DFT results

formula & symmetry & system & theory & remark & result \\
\hline
monoclinic SrNi3As2 & No. 12 & - & r²SCAN & - & reflectivity (450 nm) 40 %; reflectivity (550 nm) 45 %; reflectivity (633 nm) 47 %; reflectivity (650 nm) 47 % \\
trigonal Y3NS2 & No. 164 & - & r²SCAN & - & bulk modulus B 115 GPa \\
P6_3/mcm Ti5Si3(10-10) on F-43m CdTe(110) & - & - & r²SCAN+rVV10 with HSE06 band edges & this method failed a lab check: a barrier's change between two metals on one substrate & electron barrier height 0.17 eV; hole barrier height 1.12 eV \\
monoclinic Pt7Ga3 & No. 12 & - & r²SCAN & - & Re ε_r at 633 nm wavelength 1.9; imaginary part of the dielectric function at 633 nm 25 \\
Ga2GeO4F2 & Pnma & - & r²SCAN & - & convex hull distance ΔE_hull 0.0 meV atom⁻¹; E_coh 4.80 eV per atom; volumetric mass density 5.30 g cm⁻³ \\
rhombohedral LiBa3US6 & No. 167 & - & r²SCAN+rVV10 & - & m*_DOS (electrons) 7.4 m0; N_C (300 K) 5e+20 cm⁻³; gap to the next-higher conduction band in the same spin channel 0.00 eV; hole density-of-states effective mass 25 m0; effective density of states in the valence band at room temperature 3.1e+21 cm⁻³; spacing between the uppermost valence band and the next one of like spin 0.47 eV \\
orthorhombic Ca3Pd2Cu & No. 62 & - & r²SCAN & - & Pd 4d PDOS per atom integrated over occupied states 9.7; Pd 4d-band center vs. E_F (occupied states) -2.87 eV; Cu 3d PDOS per atom integrated over occupied states 9.8; Cu 3d-band center vs. E_F (occupied states) -2.94 eV \\
tetragonal Ni5AsSe2 & No. 139 & - & r²SCAN+rVV10 & - & ε_2^inter(3 eV) 5.4; ε_2^inter(5 eV) 8.6 \\
icosahedral boron arsenide (B6As) & - & O substituting for As & r²SCAN with HSE06 band edges & - & full width at half maximum of the emission band at room temperature for hole capture at charge -1 0.36 eV \\
rhombohedral MgSc2SnO6 & No. 146 & - & r²SCAN & - & largest linear electro-optic coefficient 4.36 pm/V; maximum electro-optic figure of merit n³r 32.8 pm/V; maximum n³r/ε with ε along the applied field 2.21 pm/V \\
Tb10B2Br15 & P-1 & - & r²SCAN+rVV10 & - & electronic density of states at the Fermi level N(E_F) 0.30 per eV per atom \\
monoclinic SrZrGeO5 & No. 15 & - & r²SCAN & - & strongest infrared line wavenumber 512 1/cm; integrated intensity of the strongest infrared absorption band 1654 km/mol; total infrared absorption intensity 7731 km/mol; highest polar LO phonon frequency 821 1/cm \\
cubic Fr2TlLaI6 & No. 225 & - & r²SCAN+rVV10 shifted to the HSE06 gap & - & direct absorption onset at α = 10 μm⁻¹ 4.54 eV; α_dir(589 nm) 0.00 per μm; ideal solar cell efficiency η (thickness L = 0.5 μm, direct absorption) 0.4 % \\
monoclinic Ca2RhRuO6 & No. 14 & - & r²SCAN & - & volume per atom 11.3 Å3/atom \\
tetragonal Cd4TeSeS2 & No. 121 & electrons & HSE06 + spin-orbit coupling & - & Seebeck coefficient (1e+18 cm⁻³ doping, 300 K) -241 μV K⁻¹; Seebeck coefficient (1e+19 cm⁻³ doping, 300 K) -86 μV K⁻¹; Seebeck coefficient (1e+20 cm⁻³ doping, 300 K) -24 μV K⁻¹ \\
Ba4As & Cm & - & r²SCAN+rVV10 & metallic, and in good metals electrons carry most of the heat & B/G 2.00; longitudinal speed of sound 2.48 km/s; v_t 1.36 km/s; average speed of sound 1.52 km/s; T_Debye 123 K; minimum phonon thermal conductivity 0.21 W/m-K \\